Task: estimate the r²SCAN result for the Ru-Co compound RuCo5 (P2/m) (remark: another spin order may be lower).
Answer: magnetic moment 10.18 μB/formula unit

Task: estimate the PBEsol result for Cu2MnZrTe4 (Fmm2).
Answer: total spin moment 0.00 μB/formula unit

Task: estimate the r²SCAN+rVV10 result for the chromium cobalt arsenide CrCoAs (P4/nmm) (remark: other calculations of this phase find no net moment).
Answer: total magnetic moment per formula unit 2.37 μB

Task: estimate the r²SCAN+D3(BJ) result for MoVS3Se (Cm) (remark: another spin order may be lower).
Answer: total magnetic moment 0.92 μB per formula unit

Task: estimate the r²SCAN result for the barium iridium telluride Ba3IrTe5 (P63/mcm).
Answer: net magnetisation per formula unit 0.00 Bohr magnetons

Q: What does PBEsol give for the strontium cerium iodide SrCeI4 (C2/c) (remark: other calculations of this phase find no net moment)?
A: The total spin moment is 1.40 μB/formula unit.

Task: estimate the r²SCAN result for Er3AsS2 (Immm) (remark: 4f moments left out).
Answer: net moment per formula unit 0.00 μB

Q: What does r²SCAN give for the Sc-Ga compound ScGa2 (Imma)?
A: The total spin moment is 0.00 μB/formula unit.

Task: estimate the r²SCAN result for the cobalt gallium germanide Co4Ga3Ge (R3).
Answer: total magnetic moment 3.17 μB per formula unit

Q: What does r²SCAN give for the La-Co-Sn compound La2Co3Sn5 (Ibam)?
A: The total magnetic moment per formula unit is 0.00 μB.

Task: estimate the r²SCAN result for potassium auride oxide (Pm-3m).
Answer: magnetic moment per formula unit 0.00 μB

Q: What does r²SCAN give for the lithium titanium fluoride Li3TiF8 (Cmcm)?
A: The magnetic moment is 1.00 μB per formula unit.

Q: What does PBE give for the Sm-Ni-Sn compound SmNi3Sn2 (P-62m) (remark: 4f moments left out)?
A: The total magnetic moment is 0.00 μB per formula unit.

Q: What does r²SCAN+rVV10 give for Mo3TaCsSe6S2 (P-6m2)?
A: The magnetic moment per formula unit is 0.00 μB.

Q: What does PBE give for the cesium sodium sulfide CsNaS (P4/nmm)?
A: The net moment is 0.00 μB/formula unit.

Q: What does r²SCAN give for the Sc-Ir compound Sc3Ir (Pnma)?
A: The magnetic moment per formula unit is 0.00 μB.

Task: estimate the r²SCAN+rVV10 result for the thallium yttrium selenide TlYSe2 (R-3m).
Answer: net magnetisation per formula unit 0.00 Bohr magnetons

Q: What does r²SCAN+rVV10 give for La3Si3F2 (Amm2) (remark: the magnetic order is undecided)?
A: The total spin moment is 0.76 μB per formula unit.

Task: estimate the r²SCAN result for the cobalt ruthenium oxide CoRuO4 (Cmmm).
Answer: total magnetic moment 0.00 μB per formula unit

Q: What does BLYP give for PdCo2RuGe2 (P-6m2) (remark: another spin order may be lower)?
A: The magnetic moment per formula unit is 1.93 μB.

Task: estimate the r²SCAN result for the Fe-Pd-Zn compound FePd2Zn (P4/mmm).
Answer: magnetic moment per formula unit 3.57 μB

Task: estimate the r²SCAN result for the Mn-Be-Al compound MnBe4Al (P63mc).
Answer: net moment 0.00 μB/formula unit

Task: estimate the LDA result for B2 neptunium monotelluride.
Answer: total magnetic moment per formula unit 4.56 μB

Task: estimate the r²SCAN result for BaIn2ZrSe6 (P21/m).
Answer: total magnetic moment 0.00 μB per formula unit

Task: estimate the r²SCAN result for Pb2RhF7 (P21/c).
Answer: total spin moment per formula unit 0.00 μB

Q: What does r²SCAN+rVV10 give for the lithium tantalum selenide Li5Ta24Se49 (Cm)?
A: The magnetic moment per formula unit is 0.00 μB.

Q: What does r²SCAN give for the sodium gold arsenide Na2AuAs (Cmcm)?
A: The net magnetisation per formula unit is 0.00 Bohr magnetons.

Q: What does B3LYP give for ureyite (CrNaSi2O6)?
A: The total spin moment is 3.0 μB/formula unit.

Q: What does r²SCAN give for the Mn-Co-Rh-Be compound MnCoRh3Be (P4/nmm)?
A: The magnetic moment is 0.51 μB/formula unit.

Task: estimate the r²SCAN result for the barium chromium tin oxide Ba4Cr3SnO12 (C2/m) (remark: another spin order may be lower).
Answer: magnetic moment per formula unit 1.84 μB

Task: estimate the r²SCAN result for the lithium calcium silver phosphide LiCa2AgP2 (Pnma).
Answer: net magnetic moment 0.00 μB per formula unit

Q: What does r²SCAN give for the rubidium potassium tantalum selenide Rb2KTaSe4 (Cmc21)?
A: The total spin moment per formula unit is 0.00 μB.